Computed values

Compound & Theory & Remark & Vibrational contribution to the entropy at 300 K [k_B per atom] & Zero-point energy (ZPE) [meV atom⁻¹] \\
\hline
Ta₉.₈Hf₈.₉Ti₆.₇Ge₆.₃O₆₈.₃ glass & r²SCAN+rVV10 & a learned potential made the glass & 2.33 & 73.1 \\
Ge₂S₃ glass & r²SCAN+rVV10 & a learned potential made the glass & 3.76 & 40.2 \\
Si₃₅.₅Mg₆.₈O₁₇.₉N₃₉.₉ glass & r²SCAN+rVV10 & a learned potential made the glass & 1.38 & 105 \\
Al₂₉.₅Hf₆.₁Ta₂.₃O₆₂.₁ glass & r²SCAN+rVV10 & a learned potential made the glass & 1.76 & 85.7 \\